{"compound": "LiF", "space_group": "Fm-3m", "method": "r²SCAN", "unit cell volume (Z = 4) [Å³]": 63.39, "volume per atom [Å³]": 7.924}
{"compound": "rhombohedral CuGa", "space_group": "R3", "method": "r²SCAN", "unit cell volume (hexagonal axes) [Å³]": 327.4, "number of formula units Z": 12}
{"compound": "Hf3As2", "space_group": "Pnma", "method": "r²SCAN", "unit cell volume [Å³]": 387.4, "number of formula units Z": 4}
{"compound": "LiTl3Cl6", "space_group": "P21/c", "method": "r2SCAN+rVV10", "unit cell volume (Z = 2) [Å³]": 512.8}
{"compound": "LuInO3", "space_group": "I4/mcm", "method": "MACE-MPA-0 (machine-learned potential)", "unit cell volume (20 atoms) [Å³]": 265.9}
{"compound": "RuSi", "space_group": "P4/nmm", "method": "TM", "unit cell volume [Å³]": 52.09, "number of atoms in the cell": 4}
{"compound": "orthorhombic InGaAl2As2Sb2", "space_group": "Fmm2", "method": "GGA-PBE", "unit cell volume [Å³]": 900.9, "number of formula units Z": 4}
{"compound": "rhombohedral MgNiFe4O8", "space_group": "R3m", "method": "rigid-ion Morse (force field)", "unit cell volume (hexagonal axes) [Å³]": 425.4, "number of formula units Z": 3}
{"compound": "tetragonal CdPbAs2", "space_group": "I-42d", "method": "AM05", "unit cell volume (16 atoms) [Å³]": 477.9}
{"compound": "Ga2Al2P3Bi", "space_group": "P3m1", "method": "PET-OMAD-S (machine-learned potential)", "unit cell volume (8 atoms) [Å³]": 181.0}
{"compound": "tetragonal Sc2HfIn3", "space_group": "P4/mmm", "method": "HISS", "unit cell volume (6 atoms) [Å³]": 131.0, "volume per atom [Å³]": 21.84}
{"compound": "kotulskite (palladium monotelluride)", "method": "GGA-PBEsol", "unit cell volume [Å³]": 84.03, "number of formula units Z": 2}